r²SCAN run on RhAgZn4 (space group C2/m) finished: theoretical band gap = 0.00 eV
HSE run on BeGaON (space group No. 29) finished: theoretical band gap = 4.80 eV
r2SCAN+SOC run on Bi2Ti2O7 (space group C2/m), electrons finished: 300 K Seebeck coefficient when doped to 1e+18 carriers per cubic centimeter = -498 μV/K, 300 K Seebeck coefficient when doped to 1e+19 carriers per cubic centimeter = -304 μV/K, 300 K Seebeck coefficient when doped to 1e+20 carriers per cubic centimeter = -143 μV/K, 300 K Seebeck coefficient when doped to 1e+21 carriers per cubic centimeter = -57 μV/K
r²SCAN run on La₂Pd₂O₇ (space group No. 227), at 600 K finished: lattice thermal conductivity κL = 4.0 W/(m K), phonon thermal conductivity of the isotopically pure crystal = 4.1 W/(m K), polycrystalline lattice thermal conductivity (100 nm grain size) = 3.1 W/(m K), phononic thermal diffusivity = 1.4 mm²/s, CV = 2.95 MJ/(m³ K), heat-capacity-weighted anharmonic linewidth-to-frequency ratio in percent = 3.4
r²SCAN run on Y2PtN2 (space group I4/mmm) finished: perceptual lightness L* = 69, color coordinate a* = 4, b* coordinate in CIELAB colour space = 23, C* (CIELAB color) = 23
r²SCAN run on BaGaSn (space group No. 194) finished: 450 nm reflectance = 45 %, 550 nm reflectance = 42 %, 633 nm reflectance = 43 %, 650 nm reflectance = 42 %
G0W0+BSE run on TiGeO₄ (space group No. 12) finished: binding energy Eb of the lowest-energy direct exciton = 0.780 eV, lowest dipole-allowed exciton energy = 4.887 eV, strong-absorption onset (α = 10 μm⁻¹) = 4.726 eV, power reflection coefficient at 589 nm = 14.19 %, refractive index at a wavelength of 589 nm = 2.209
r2SCAN+U run on K₂NiO₂ (space group No. 139) finished: K/μ = 2.09, longitudinal wave velocity = 4.43 km/s, S-wave velocity VS = 2.39 km/s, mean sound speed = 2.67 km/s, θD = 295 K, minimum lattice thermal conductivity = 0.70 W/(m K)
HSE run on tetragonal LiErO₂, hole-type charge carriers finished: 300 K Seebeck coefficient when doped to 1e+18 carriers per cubic centimeter = 739 μV/K, 300 K Seebeck coefficient when doped to 1e+19 carriers per cubic centimeter = 541 μV/K, 300 K Seebeck coefficient when doped to 1e+20 carriers per cubic centimeter = 344 μV/K, 300 K Seebeck coefficient when doped to 1e+21 carriers per cubic centimeter = 156 μV/K
r2SCAN with HSE06 band edges run on Dy₃CuGeSe₇ (space group No. 173), germanium-on-dysprosium antisite (remark: further charges may be stable) finished: non-4f unpaired-electron count for net charge 0 = 1, non-4f unpaired-electron count for net charge -1 = 0.00
GGA-PBEsol run on CoPdAgIn (space group No. 47), +1.5% shear strain between [001] and [010] (remark: doubtful: it relaxed to a cell whose proportions differ from the given one's by over 8%) finished: lowest Γ-point phonon frequency excluding acoustic modes (imaginary reported as negative) = 81.55 1/cm
r2SCAN+SOC run on beta-zirconium diiodide (remark: The undoped crystal's own electrons and holes change the coefficient by 10 μV/K or more up to 10¹⁸ per cm³ at 300 K, up to 10²⁰ at 600 K and up to 10²⁰ at 900 K, and the second set's often at heavier doping and lower temperature too. Those values, of which some even have their sign reversed, hang on the gap, and on giving electrons and holes the same relaxation time. r2SCAN usually makes a gap too narrow. HSE06 gives these bands a gap of 0.65 eV) finished: Sa (undoped, 300 K) = -365 μV/K, Sa (undoped, 600 K) = -260 μV/K, Sa (undoped, 900 K) = -194 μV/K, undoped thermopower at 300 K with ∇T along b = 237 μV/K, undoped thermopower at 600 K with ∇T along b = 171 μV/K, undoped thermopower at 900 K with ∇T along b = 136 μV/K
CHGNet 0.3.0 (machine-learned potential) run on PtIn (space group No. 194) finished: cell volume per atom = 20.7 Å³ per atom
r2SCAN+U run on WO2F (space group C2/c) finished: electron effective mass m* = 0.48 mₑ
SevenNet-l3i5 (machine-learned potential) run on MgHgSeTe (space group Cm) finished: largest normal-mode wavenumber at the simulation cell's Brillouin-zone center = 245.7 1/cm
MACE-MPA-0 (machine-learned potential) run on Mg4Sn2STe5 (space group P3m1) finished: lowest Γ-point phonon frequency excluding acoustic modes (imaginary reported as negative) = 28.63 1/cm
r²SCAN run on Au₂GeSSe₂ (space group No. 36) finished: cell volume per atom = 27.4 Å³ per atom
r²SCAN run on Rb₂AcLaS₄ (space group No. 10) finished: lattice constant a = 7.601 Å, cell length b = 4.388 Å, c = 8.082 Å
r2SCAN with HSE06 band edges run on ordered Ga₀.₂₅Al₀.₇₅N (space group No. 8), nitrogen vacancy defect, site 2a at 0.44 0 0.76, in the growth that favours it most finished: formation energy in the -3 charge state with the Fermi level at the valence band maximum = 18.55 eV
r2SCAN+rVV10 run on Ca2Si (space group Fm-3m) finished: density = 1.98 g/cc, formation energy ΔEcp relative to the most competing phases = 10 meV atom⁻¹, cohesive energy = 3.63 eV/atom; vs expt.: Ca2Si (Pnma): density 2.12 g/cm³ (X-ray density)
GGA-PBEsol run on CaAcIn (space group No. 194), (101̄2) surface finished: surface formation energy = 0.87 J/m2
r²SCAN run on Sc₃Ni₈Sn (space group No. 160) finished: width of the hyperbolic frequency range = 0.00 eV, average interband dielectric loss factor ε″ over the 800–2500 nm band = 44
r2SCAN+rVV10 run on CdAs (space group No. 61) finished: ΔHf = -0.15 eV/atom
r²SCAN run on LaAg3S3 (space group R-3) finished: Ag–S nearest-neighbor distance = 2.61 Å, La–S nearest-neighbor distance = 2.89 Å
r²SCAN run on YMoB₄ (space group No. 55) finished: electron Fröhlich parameter αe = 0.079, polaron binding energy for electrons = 2.5 meV, polaron effective mass m*p (electron) = 0.48 mₑ, mean longitudinal optical phonon energy = 31 meV
vdW-DF3-opt2 run on Zn4SSe2Te (space group R3m), (11-20) surface, 8.0 Å film (remark: doubtful: it includes the strain energy of another functional's geometry) finished: surface formation energy = 0.41 J/m2
r2SCAN+SOC run on Rb₃Pb₂Br₂Cl₅ (space group No. 139) finished: valence-band spin splitting = 0.00 meV, linear-in-k valence-band spin-splitting parameter = 0.00 eV Å, conduction band spin-splitting energy = 0.00 meV, linear spin-splitting coefficient of the conduction band = 0.00 eV Å
r²SCAN run on ZrRhIn₅ (space group No. 123) finished: number of 4d electrons per zirconium atom in filled states = 3.3, centre of gravity of the occupied Zr 4d states with respect to the Fermi energy = -2.30 eV, number of 4d electrons per rhodium atom in filled states = 8.5, centre of gravity of the occupied Rh 4d states with respect to the Fermi energy = -2.77 eV, number of 5s electrons per indium atom in filled states = 1.0, centre of gravity of the occupied In 5s states with respect to the Fermi energy = -6.35 eV
r²SCAN run on Fe-B-Co-Ta glass (14 at.% B, 13 at.% Co and 10 at.% Ta, balance Fe) (remark: a learned potential made the glass) finished: density = 9.09 g/cc
r²SCAN run on Ba₃Pd₂In₃ (space group No. 63) finished: cell volume per atom = 31.3 Å³ per atom
r2SCAN+rVV10 and r2SCAN run on Sr(OH)₂·H₂O (space group No. 26) (remark: signs depend on the cell's orientation) finished: piezoelectric stress constant (e15) = -0.07 C/m², piezoelectric stress constant (e24) = -0.25 C/m², piezoelectric stress constant (e31) = 0.03 C/m², piezoelectric stress constant (e32) = -0.10 C/m², piezoelectric stress constant (e33) = 0.18 C/m²
r2SCAN+rVV10 run on C14H14S2 (space group P21) finished: mean C Bader volume = 10.8 Å³, mean H Bader volume = 6.7 Å³, mean S Bader volume = 26.5 Å³